Computed values

1. Cu4IrLa (space group Cmmm, orthorhombic): DFT (r2SCAN) ħω_p (intraband, unscreened) 4.27 eV, minimum Drude plasma frequency over polarization directions 3.06 eV, Q_LSP (−ε′/ε″) at 633 nm 0.20, solar absorptance α_s (opaque) 37 %, T_lum (film thickness 10 nm) 18 %, mean interband ε″ (800–2500 nm) 38
2. Zn4SSe3 (space group P3m1, trigonal), -1.5% biaxial strain in the (0001) plane, other dimensions held: DFT (PBEsol) strain energy E_s 5.023 meV atom⁻¹, average in-plane stress (tensile positive) -2.568 GPa